We ran DFT-PBEsol on TaWMoC3 in R3 and found that its unit cell volume (hexagonal axes, Z = 3) is 190.1 Å³.

We ran DFT-r2SCAN on Os2VGa in Fm-3m, cubic and found that its conventional cell volume is 217.6 Å³ and its number of formula units Z is 4.

We ran DFT-r2SCAN on Mg2SiGeSb4 in I-4, tetragonal and found that its conventional cell volume is 493.1 Å³ and its number of formula units Z is 2.

We ran MACE-MPA-0 (machine-learned potential) on ordered YIn0.5Ga0.5O3 in P-6m2, hexagonal and found that its unit cell volume (10 atoms) is 137.3 Å³ and its volume per atom is 13.73 Å³.